DFT results

Calculations on Li replacing Hg in Mg2HgZnSe4 [I-42m, #121] with r2SCAN+rVV10 with HSE06 band edges (remark: further charges may be stable) yield a number of unpaired electrons in the 0 charge state of 1 and a number of unpaired electrons in the -1 charge state of 0.00.
With r2SCAN with HSE06 band edges, we obtain for N replacing O in brownmillerite barium indate (site 4b, x/a = 0.25, y/b = 0.63, z/c = 0.37) a number of unpaired electrons in the 0 charge state of 1 and a number of unpaired electrons in the -1 charge state of 0.00.
Calculations on Pt vacancy in La2MgPtO6 [P21/c] with r2SCAN with HSE06 band edges (remark: further charges may be stable) yield a number of unpaired electrons in the 0 charge state of 0.00, a number of unpaired electrons in the -3 charge state of 1 and a number of unpaired electrons in the -4 charge state of 0.00.
Calculations on Ga vacancy in GaAl2P3 [Cc] with r2SCAN with HSE06 band edges (remark: further charges may be stable) yield a number of unpaired electrons in the -1 charge state of 2, a number of unpaired electrons in the -2 charge state of 1 and a number of unpaired electrons in the -3 charge state of 0.00.
Calculations on Mg replacing Li in rubidium lithium molybdate [Cc, #9] with r2SCAN with HSE06 band edges (remark: further charges may be stable) yield a number of unpaired electrons in the +1 charge state of 0.00 and a number of unpaired electrons in the 0 charge state of 1.
Calculations on K replacing Ba in BaGeOF4 [Pbcm, #57] with r2SCAN with HSE06 band edges (remark: further charges may be stable) yield a number of unpaired electrons in the 0 charge state of 1 and a number of unpaired electrons in the -1 charge state of 0.00.
With r2SCAN+rVV10 with HSE06 band edges, we obtain for Co replacing Hg in cinnabar-type mercury selenide [P3_221, #154] (remark: further charges may be stable) a number of unpaired electrons in the 0 charge state of 3 and a number of unpaired electrons in the -1 charge state of 2.
With r2SCAN with HSE06 band edges, we obtain for Nb replacing Hf in Hf3ZrO8 [P1, #1] (site 1a: 0 0.5 0.44) a number of unpaired electrons in the +1 charge state of 0.00, a number of unpaired electrons in the 0 charge state of 1 and a number of unpaired electrons in the -1 charge state of 2.
With r2SCAN with HSE06 band edges, we obtain for a Sb monovacancy in Zn2Si2SbAs3 [C2, #5] (remark: further charges may be stable) a number of unpaired electrons in the 0 charge state of 1 and a number of unpaired electrons in the -1 charge state of 0.00.
With r2SCAN with HSE06 band edges, we obtain for a native O interstitial in α-neodymium metaborate (remark: further charges may be stable) a number of unpaired electrons in the 0 charge state of 0.00, a number of unpaired electrons in the -1 charge state of 1 and a number of unpaired electrons in the -2 charge state of 0.00.
Calculations on interstitial N in Zn4P6N12S [I-43m] with r2SCAN with HSE06 band edges (remark: further charges may be stable) yield a number of unpaired electrons in the +1 charge state of 2, a number of unpaired electrons in the 0 charge state of 1, a number of unpaired electrons in the -1 charge state of 0.00 and a number of unpaired electrons in the -3 charge state of 0.00.
With r2SCAN with HSE06 band edges, we obtain for Ce replacing Mg in magnesium tantalate [Pbcn, #60] a number of unpaired electrons in the +2 charge state of 0.00, a number of unpaired electrons in the +1 charge state of 1, a number of unpaired electrons in the -2 charge state of 0.00 and a number of unpaired electrons in the -3 charge state of 1.
Calculations on K replacing Ba in Ba2Mg3F10 [C2/m, #12] (Wyckoff site 4i, x = 0.11, y = 0, z = 0.72) with r2SCAN with HSE06 band edges (remark: further charges may be stable) yield a number of unpaired electrons in the 0 charge state of 1 and a number of unpaired electrons in the -1 charge state of 0.00.
With r2SCAN with HSE06 band edges, we obtain for Li replacing Si in beta-silicon carbide (remark: further charges may be stable) a number of unpaired electrons in the 0 charge state of 3, a number of unpaired electrons in the -1 charge state of 2 and a number of unpaired electrons in the -2 charge state of 1.
Calculations on an In monovacancy in AgIn3P2Se2 [P-4m2, #115] (crystallographic site 1d, (x, y, z) = (0, 0, 0.5)) with r2SCAN+rVV10 with HSE06 band edges yield a number of unpaired electrons in the +1 charge state of 0.00, a number of unpaired electrons in the 0 charge state of 1, a number of unpaired electrons in the -1 charge state of 0.00 and a number of unpaired electrons in the -3 charge state of 0.00.
Calculations on As on Te's site in Cs2Te2 [Pbam] with r2SCAN+rVV10 with HSE06 band edges yield a number of unpaired electrons in the 0 charge state of 1 and a number of unpaired electrons in the -1 charge state of 0.00.